Calculated properties

Calculations on GdSCl (#129) with HSE (remark: another spin order may be lower) yield a total spin moment per formula unit of 7.00 μB. With HISS, we obtain for RhFe$_{2}$ (#227) (remark: another spin order may be lower) a net magnetic moment of 7.19 μB per formula unit.